1. Mg3InGa8 (P3m1): r²SCAN free-carrier plasma frequency 6.87 eV, root mean square (RMS) electron velocity on the Fermi surface 9.76 ×10⁵ m/s, figure of merit ρ0λ 10.7 ×10⁻¹⁶ Ω m², lowest free-carrier plasma energy 4.76 eV, ωp,max 7.71 eV, product of bulk resistivity and mean free path (ρ0λ) along the optimal axis 8.75 ×10⁻¹⁶ Ω m²
2. Co2GeS4 (Fd-3m, cubic): r²SCAN free-carrier plasma frequency 2.77 eV, root mean square (RMS) electron velocity on the Fermi surface 3.63 ×10⁵ m/s, figure of merit ρ0λ 24.8 ×10⁻¹⁶ Ω m², transport spin polarization Pt 71 %
3. HfRh8Sb2 (Immm, orthorhombic): r²SCAN free-carrier plasma frequency 2.58 eV, root mean square (RMS) electron velocity on the Fermi surface 2.45 ×10⁵ m/s, figure of merit ρ0λ 20.9 ×10⁻¹⁶ Ω m², lowest free-carrier plasma energy 2.32 eV, ωp,max 2.86 eV, product of bulk resistivity and mean free path (ρ0λ) along the optimal axis 18.0 ×10⁻¹⁶ Ω m²
4. Sr3Ga5 (Cmcm, orthorhombic): r²SCAN free-carrier plasma frequency 2.64 eV, root mean square (RMS) electron velocity on the Fermi surface 4.98 ×10⁵ m/s, figure of merit ρ0λ 36.2 ×10⁻¹⁶ Ω m², lowest free-carrier plasma energy 1.94 eV, ωp,max 3.50 eV, product of bulk resistivity and mean free path (ρ0λ) along the optimal axis 20.3 ×10⁻¹⁶ Ω m²
5. Au2Sb3 (R-3m, rhombohedral): r²SCAN free-carrier plasma frequency 8.74 eV, root mean square (RMS) electron velocity on the Fermi surface 12.2 ×10⁵ m/s, figure of merit ρ0λ 8.27 ×10⁻¹⁶ Ω m², lowest free-carrier plasma energy 8.58 eV, ωp,max 9.06 eV, product of bulk resistivity and mean free path (ρ0λ) along the optimal axis 7.75 ×10⁻¹⁶ Ω m²
6. Sr3PdPt8 (R-3m, rhombohedral): r²SCAN free-carrier plasma frequency 3.13 eV, root mean square (RMS) electron velocity on the Fermi surface 3.48 ×10⁵ m/s, figure of merit ρ0λ 20.5 ×10⁻¹⁶ Ω m², lowest free-carrier plasma energy 2.24 eV, ωp,max 3.49 eV, product of bulk resistivity and mean free path (ρ0λ) along the optimal axis 17.5 ×10⁻¹⁶ Ω m²
7. MgPtAu4 (C2/c): r²SCAN free-carrier plasma frequency 6.10 eV, root mean square (RMS) electron velocity on the Fermi surface 8.40 ×10⁵ m/s, figure of merit ρ0λ 11.7 ×10⁻¹⁶ Ω m², lowest free-carrier plasma energy 5.59 eV, ωp,max 6.40 eV, product of bulk resistivity and mean free path (ρ0λ) along the optimal axis 10.4 ×10⁻¹⁶ Ω m²
8. CrRhAsO6 (P-31c, trigonal): r2SCAN+U free-carrier plasma frequency 1.51 eV, root mean square (RMS) electron velocity on the Fermi surface 1.50 ×10⁵ m/s, figure of merit ρ0λ 33.2 ×10⁻¹⁶ Ω m², lowest free-carrier plasma energy 1.28 eV, ωp,max 1.62 eV, product of bulk resistivity and mean free path (ρ0λ) along the optimal axis 29.4 ×10⁻¹⁶ Ω m²
9. Y5As4S (Immm, orthorhombic): r²SCAN free-carrier plasma frequency 3.44 eV, root mean square (RMS) electron velocity on the Fermi surface 7.71 ×10⁵ m/s, figure of merit ρ0λ 33.0 ×10⁻¹⁶ Ω m², lowest free-carrier plasma energy 3.21 eV, ωp,max 3.66 eV, product of bulk resistivity and mean free path (ρ0λ) along the optimal axis 29.1 ×10⁻¹⁶ Ω m²
10. Er5Co2Te2 (Cmcm, orthorhombic): r²SCAN free-carrier plasma frequency 1.99 eV, root mean square (RMS) electron velocity on the Fermi surface 2.75 ×10⁵ m/s, figure of merit ρ0λ 37.3 ×10⁻¹⁶ Ω m², lowest free-carrier plasma energy 1.69 eV, ωp,max 2.41 eV, product of bulk resistivity and mean free path (ρ0λ) along the optimal axis 27.2 ×10⁻¹⁶ Ω m²
11. Ba2SrIn2 (C2/m, monoclinic): r²SCAN free-carrier plasma frequency 2.01 eV, root mean square (RMS) electron velocity on the Fermi surface 3.18 ×10⁵ m/s, figure of merit ρ0λ 41.2 ×10⁻¹⁶ Ω m², lowest free-carrier plasma energy 1.68 eV, ωp,max 2.50 eV, product of bulk resistivity and mean free path (ρ0λ) along the optimal axis 27.3 ×10⁻¹⁶ Ω m²
12. Ag7Au2 (P-62m, hexagonal): r²SCAN free-carrier plasma frequency 7.59 eV, root mean square (RMS) electron velocity on the Fermi surface 11.9 ×10⁵ m/s, figure of merit ρ0λ 10.8 ×10⁻¹⁶ Ω m², lowest free-carrier plasma energy 7.50 eV, ωp,max 7.79 eV, product of bulk resistivity and mean free path (ρ0λ) along the optimal axis 9.52 ×10⁻¹⁶ Ω m²